Compound  Space group  Method  Remark  Total spin moment [μB/formula unit]
Mn3Rh3Ir2  Cmmm  r2SCAN  -  2.67
CsPd3Rh3Te12  P-31m  r²SCAN+rVV10  -  0.00
CrSe (chromium monoselenide)  P4/nmm  r2SCAN  -  0.00
NiO  Cmcm  AM05  -  0.00
BeNiP2O7  C2  r²SCAN+U  -  0.00
NaThCoH6  F-43m  r2SCAN  -  0.00
NaHfI5  Pnna  r2SCAN  -  0.00
BaVO2H  P4/mmm  SOGGA  other calculations of this phase find no net moment  1.82
BaScPb  I4/mmm  r²SCAN+rVV10  -  0.00
MgAl2O4 (magnesium aluminum oxide)  Pmma  r2SCAN  -  0.00
Cs2AgMoCl6  R3  r²SCAN+U+rVV10  the magnetic order is undecided  1.0
NaSc3Se4  P63/mmc  r2SCAN  -  0.00
Li5Te2I  R3m  HSEsol  -  0.00
Ni2HfGe  Cmcm  r2SCAN  -  0.00
Lu2ZrO5  C2/m  r2SCAN  -  0.00
BaSc2As2  I4/mmm  r²SCAN+rVV10  -  0.00